Calculated properties

## V4AuGa (space group Cmmm)
GGA-PBEsol results
volume of the unit cell: 167.6 Å³
number of atoms in the cell: 12
volume per atom: 13.97 Å³

## KEu₂MoO₆ (space group C2/m, #12)
r²SCAN results
volume of the unit cell: 598.8 Å³
number of formula units Z: 4

## TaVCrRu (space group P4mm, #99)
GGA-PBEsol results
volume of the unit cell (4 atoms): 54.89 Å³

## TaNi₃Al₂ (space group P4/mmm, #123)
r²SCAN results
volume of the unit cell: 74.81 Å³
number of formula units Z: 1
volume per atom: 12.47 Å³

## Zr2VO5(PO4) (space group Aem2)
r²SCAN results
volume of the unit cell (52 atoms): 727.0 Å³

## Ba₂Te₂SeS₃ (space group Amm2, #38)
r²SCAN results
volume of the unit cell (16 atoms): 470.1 Å³
volume per atom: 29.38 Å³

## Ti₆V₆MnCu₂ (space group Fmmm, #69)
r²SCAN results
volume of the unit cell (Z = 4): 849.7 Å³
volume per atom: 14.16 Å³

## Cs2LiBiBr6 (space group Fm-3m)
GGA-PBEsol results
volume of the unit cell (Z = 4): 1351 Å³
volume per atom: 33.78 Å³